Computed values

Calculations on Sr₃Pt₇Cu₂ (space group R3̄m, no. 166) with DFT-r2SCAN yield a Drude plasma energy ħΩ_p of 3.19 eV, an rms electron group velocity at EF of 3.84 ×10⁵ m/s, a λ × ρ0 of 19.9 ×10⁻¹⁶ Ω m², a minimum plasma frequency of 2.38 eV, a maximum plasma energy ħω_p of 3.53 eV and a ρλ product along the best axis of 17.2 ×10⁻¹⁶ Ω m².

With DFT-r2SCAN, we obtain for TiPdZnAl (space group F-43m) a Drude plasma energy ħΩ_p of 4.40 eV, an rms electron group velocity at EF of 5.02 ×10⁵ m/s and a λ × ρ0 of 12.9 ×10⁻¹⁶ Ω m².

Calculations on Zr2PdZn2 (space group P4/mbm) with DFT-r2SCAN yield a Drude plasma energy ħΩ_p of 3.35 eV, an rms electron group velocity at EF of 3.30 ×10⁵ m/s, a λ × ρ0 of 15.2 ×10⁻¹⁶ Ω m², a minimum plasma frequency of 2.37 eV, a maximum plasma energy ħω_p of 4.72 eV and a ρλ product along the best axis of 7.64 ×10⁻¹⁶ Ω m².

With DFT-r2SCAN, we obtain for Co₂Al₂Si (space group P3̄m1, no. 164) a Drude plasma energy ħΩ_p of 5.00 eV, an rms electron group velocity at EF of 4.52 ×10⁵ m/s, a λ × ρ0 of 9.86 ×10⁻¹⁶ Ω m², a minimum plasma frequency of 4.12 eV, a maximum plasma energy ħω_p of 5.38 eV and a ρλ product along the best axis of 8.55 ×10⁻¹⁶ Ω m².

With DFT-r2SCAN, we obtain for Y₆Ir₅Zn (space group Immm, no. 71) a Drude plasma energy ħΩ_p of 3.93 eV, an rms electron group velocity at EF of 5.20 ×10⁵ m/s, a λ × ρ0 of 17.5 ×10⁻¹⁶ Ω m², a minimum plasma frequency of 3.80 eV, a maximum plasma energy ħω_p of 4.12 eV and a ρλ product along the best axis of 16.7 ×10⁻¹⁶ Ω m².

Calculations on FeRu₆Al₅ (space group Immm, no. 71) with DFT-r2SCAN yield a Drude plasma energy ħΩ_p of 3.07 eV, an rms electron group velocity at EF of 2.85 ×10⁵ m/s, a λ × ρ0 of 16.4 ×10⁻¹⁶ Ω m², a minimum plasma frequency of 2.83 eV, a maximum plasma energy ħω_p of 3.30 eV and a ρλ product along the best axis of 15.1 ×10⁻¹⁶ Ω m².

Calculations on TiNiAuAl (space group F4̄3m, no. 216) with DFT-r2SCAN yield a Drude plasma energy ħΩ_p of 4.54 eV, an rms electron group velocity at EF of 4.45 ×10⁵ m/s and a λ × ρ0 of 11.1 ×10⁻¹⁶ Ω m².

With DFT-r2SCAN, we obtain for Sc₂HfNiIr₂Al₃ (space group Amm2, no. 38) a Drude plasma energy ħΩ_p of 4.15 eV, an rms electron group velocity at EF of 4.33 ×10⁵ m/s, a λ × ρ0 of 13.9 ×10⁻¹⁶ Ω m², a minimum plasma frequency of 2.48 eV, a maximum plasma energy ħω_p of 5.97 eV and a ρλ product along the best axis of 7.60 ×10⁻¹⁶ Ω m².

With DFT-r2SCAN, we obtain for MgMoRu₂ (space group P4/mmm, no. 123) a Drude plasma energy ħΩ_p of 4.39 eV, an rms electron group velocity at EF of 4.59 ×10⁵ m/s, a λ × ρ0 of 13.8 ×10⁻¹⁶ Ω m², a minimum plasma frequency of 2.83 eV, a maximum plasma energy ħω_p of 4.99 eV and a ρλ product along the best axis of 10.7 ×10⁻¹⁶ Ω m².

Calculations on Gd2AsCl2 (space group P-3m1) with r2SCAN+rVV10 yield a Drude plasma energy ħΩ_p of 3.18 eV, an rms electron group velocity at EF of 5.78 ×10⁵ m/s, a λ × ρ0 of 28.4 ×10⁻¹⁶ Ω m², a minimum plasma frequency of 0.36 eV, a maximum plasma energy ħω_p of 3.89 eV and a ρλ product along the best axis of 19.0 ×10⁻¹⁶ Ω m².

Calculations on Pt₁₂InSb₃ (space group Fmm2, no. 42) with DFT-r2SCAN yield a Drude plasma energy ħΩ_p of 2.41 eV, an rms electron group velocity at EF of 3.33 ×10⁵ m/s, a λ × ρ0 of 30.7 ×10⁻¹⁶ Ω m², a minimum plasma frequency of 1.27 eV, a maximum plasma energy ħω_p of 2.95 eV and a ρλ product along the best axis of 21.9 ×10⁻¹⁶ Ω m².

Calculations on CaY₂Zn (space group P4mm, no. 99) with DFT-r2SCAN yield a Drude plasma energy ħΩ_p of 2.04 eV, an rms electron group velocity at EF of 2.45 ×10⁵ m/s, a λ × ρ0 of 31.7 ×10⁻¹⁶ Ω m², a minimum plasma frequency of 0.82 eV, a maximum plasma energy ħω_p of 2.43 eV and a ρλ product along the best axis of 23.0 ×10⁻¹⁶ Ω m².

Calculations on Sr₃LaPd₄ (space group P4/mmm, no. 123) with DFT-r2SCAN yield a Drude plasma energy ħΩ_p of 3.86 eV, an rms electron group velocity at EF of 6.25 ×10⁵ m/s, a λ × ρ0 of 23.9 ×10⁻¹⁶ Ω m², a minimum plasma frequency of 3.54 eV, a maximum plasma energy ħω_p of 4.01 eV and a ρλ product along the best axis of 22.4 ×10⁻¹⁶ Ω m².

With DFT-r2SCAN, we obtain for UMn₂Ge₂ (space group I4/mmm, no. 139) a Drude plasma energy ħΩ_p of 1.92 eV, an rms electron group velocity at EF of 1.95 ×10⁵ m/s, a λ × ρ0 of 30.2 ×10⁻¹⁶ Ω m², a minimum plasma frequency of 1.80 eV, a maximum plasma energy ħω_p of 2.14 eV and a ρλ product along the best axis of 25.3 ×10⁻¹⁶ Ω m².

Calculations on Mg3Au4Ga7 (space group C2/m) with DFT-r2SCAN yield a Drude plasma energy ħΩ_p of 5.56 eV, an rms electron group velocity at EF of 8.55 ×10⁵ m/s, a λ × ρ0 of 14.6 ×10⁻¹⁶ Ω m², a minimum plasma frequency of 4.33 eV, a maximum plasma energy ħω_p of 6.40 eV and a ρλ product along the best axis of 11.8 ×10⁻¹⁶ Ω m².

With DFT-r2SCAN, we obtain for SrIr₂SnSb (space group P4/nmm, no. 129) a Drude plasma energy ħΩ_p of 3.44 eV, an rms electron group velocity at EF of 4.11 ×10⁵ m/s, a λ × ρ0 of 19.5 ×10⁻¹⁶ Ω m², a minimum plasma frequency of 2.12 eV, a maximum plasma energy ħω_p of 3.94 eV and a ρλ product along the best axis of 15.2 ×10⁻¹⁶ Ω m².

Calculations on Ti₃FeB₇ (space group Cmcm, no. 63) with DFT-r2SCAN yield a Drude plasma energy ħΩ_p of 3.02 eV, an rms electron group velocity at EF of 2.98 ×10⁵ m/s, a λ × ρ0 of 17.0 ×10⁻¹⁶ Ω m², a minimum plasma frequency of 2.52 eV, a maximum plasma energy ħω_p of 3.66 eV and a ρλ product along the best axis of 12.3 ×10⁻¹⁶ Ω m².

With DFT-r2SCAN, we obtain for YCoCuGe₂ (space group I4̄m2, no. 119) a Drude plasma energy ħΩ_p of 4.46 eV, an rms electron group velocity at EF of 6.49 ×10⁵ m/s, a λ × ρ0 of 17.4 ×10⁻¹⁶ Ω m², a minimum plasma frequency of 4.24 eV, a maximum plasma energy ħω_p of 4.86 eV and a ρλ product along the best axis of 14.2 ×10⁻¹⁶ Ω m².

Calculations on Y₃PdPt₂Sn₃ (space group P6̄2m, no. 189) with DFT-r2SCAN yield a Drude plasma energy ħΩ_p of 3.14 eV, an rms electron group velocity at EF of 5.13 ×10⁵ m/s, a λ × ρ0 of 26.3 ×10⁻¹⁶ Ω m², a minimum plasma frequency of 2.61 eV, a maximum plasma energy ħω_p of 3.99 eV and a ρλ product along the best axis of 15.9 ×10⁻¹⁶ Ω m².

With r2SCAN+rVV10, we obtain for Ni₂AsSe₂ (space group P6₃/mmc, no. 194) a Drude plasma energy ħΩ_p of 3.37 eV, an rms electron group velocity at EF of 4.09 ×10⁵ m/s, a λ × ρ0 of 18.9 ×10⁻¹⁶ Ω m², a minimum plasma frequency of 2.74 eV, a maximum plasma energy ħω_p of 3.64 eV and a ρλ product along the best axis of 16.1 ×10⁻¹⁶ Ω m².

Calculations on Sc3Ru2Cd (space group P4/mmm) with DFT-r2SCAN yield a Drude plasma energy ħΩ_p of 5.17 eV, an rms electron group velocity at EF of 5.59 ×10⁵ m/s, a λ × ρ0 of 10.9 ×10⁻¹⁶ Ω m², a minimum plasma frequency of 5.07 eV, a maximum plasma energy ħω_p of 5.36 eV and a ρλ product along the best axis of 10.8 ×10⁻¹⁶ Ω m².

Calculations on Y4Pd12Al (space group Im-3m) with DFT-r2SCAN yield a Drude plasma energy ħΩ_p of 3.28 eV, an rms electron group velocity at EF of 8.00 ×10⁵ m/s and a λ × ρ0 of 36.9 ×10⁻¹⁶ Ω m².

Calculations on Ti₁₂Al₃Sb (space group Pmmm, no. 47) with DFT-r2SCAN yield a Drude plasma energy ħΩ_p of 2.37 eV, an rms electron group velocity at EF of 1.96 ×10⁵ m/s, a λ × ρ0 of 19.3 ×10⁻¹⁶ Ω m², a minimum plasma frequency of 2.31 eV, a maximum plasma energy ħω_p of 2.40 eV and a ρλ product along the best axis of 18.7 ×10⁻¹⁶ Ω m².

Calculations on Au₇In₂Ge₂ (space group C2/m, no. 12) with DFT-r2SCAN yield a Drude plasma energy ħΩ_p of 4.94 eV, an rms electron group velocity at EF of 8.04 ×10⁵ m/s, a λ × ρ0 of 17.4 ×10⁻¹⁶ Ω m², a minimum plasma frequency of 4.50 eV, a maximum plasma energy ħω_p of 5.59 eV and a ρλ product along the best axis of 14.0 ×10⁻¹⁶ Ω m².

With DFT-r2SCAN, we obtain for MgMoPd₆ (space group P4/mmm, no. 123) a Drude plasma energy ħΩ_p of 2.94 eV, an rms electron group velocity at EF of 3.92 ×10⁵ m/s, a λ × ρ0 of 24.0 ×10⁻¹⁶ Ω m², a minimum plasma frequency of 1.01 eV, a maximum plasma energy ħω_p of 3.53 eV and a ρλ product along the best axis of 16.6 ×10⁻¹⁶ Ω m².

Calculations on CuAl2-type Ta2Ni (space group I4/mcm) with DFT-r2SCAN yield a Drude plasma energy ħΩ_p of 3.94 eV, an rms electron group velocity at EF of 3.32 ×10⁵ m/s, a λ × ρ0 of 11.1 ×10⁻¹⁶ Ω m², a minimum plasma frequency of 3.69 eV, a maximum plasma energy ħω_p of 4.41 eV and a ρλ product along the best axis of 9.09 ×10⁻¹⁶ Ω m².

Calculations on BaPt₂B (space group Ima2, no. 46) with DFT-r2SCAN yield a Drude plasma energy ħΩ_p of 3.16 eV, an rms electron group velocity at EF of 4.22 ×10⁵ m/s, a λ × ρ0 of 21.6 ×10⁻¹⁶ Ω m², a minimum plasma frequency of 2.46 eV, a maximum plasma energy ħω_p of 3.77 eV and a ρλ product along the best axis of 15.9 ×10⁻¹⁶ Ω m².

Calculations on MgAg₅Au₆ (space group Cmmm, no. 65) with DFT-r2SCAN yield a Drude plasma energy ħΩ_p of 7.74 eV, an rms electron group velocity at EF of 12.3 ×10⁵ m/s, a λ × ρ0 of 10.5 ×10⁻¹⁶ Ω m², a minimum plasma frequency of 7.44 eV, a maximum plasma energy ħω_p of 7.93 eV and a ρλ product along the best axis of 10.1 ×10⁻¹⁶ Ω m².

With DFT-r2SCAN, we obtain for Sr₃In₃Ga (space group C2/m, no. 12) a Drude plasma energy ħΩ_p of 2.86 eV, an rms electron group velocity at EF of 5.25 ×10⁵ m/s, a λ × ρ0 of 33.5 ×10⁻¹⁶ Ω m², a minimum plasma frequency of 1.03 eV, a maximum plasma energy ħω_p of 4.44 eV and a ρλ product along the best axis of 14.1 ×10⁻¹⁶ Ω m².

With DFT-r2SCAN, we obtain for Fe₅Co₆Zn (space group Immm, no. 71) a Drude plasma energy ħΩ_p of 5.73 eV, an rms electron group velocity at EF of 9.95 ×10⁵ m/s, a λ × ρ0 of 15.6 ×10⁻¹⁶ Ω m², a minimum plasma frequency of 5.60 eV, a maximum plasma energy ħω_p of 5.81 eV and a ρλ product along the best axis of 15.2 ×10⁻¹⁶ Ω m².

Calculations on Ba₂PdPt₃As₄ (space group P4̄m2, no. 115) with DFT-r2SCAN yield a Drude plasma energy ħΩ_p of 3.95 eV, an rms electron group velocity at EF of 4.67 ×10⁵ m/s, a λ × ρ0 of 16.8 ×10⁻¹⁶ Ω m², a minimum plasma frequency of 2.07 eV, a maximum plasma energy ħω_p of 4.61 eV and a ρλ product along the best axis of 12.3 ×10⁻¹⁶ Ω m².

Calculations on CaAuIn4 (space group Pmma) with DFT-r2SCAN yield a Drude plasma energy ħΩ_p of 4.85 eV, an rms electron group velocity at EF of 7.54 ×10⁵ m/s, a λ × ρ0 of 16.7 ×10⁻¹⁶ Ω m², a minimum plasma frequency of 4.46 eV, a maximum plasma energy ħω_p of 5.06 eV and a ρλ product along the best axis of 15.5 ×10⁻¹⁶ Ω m².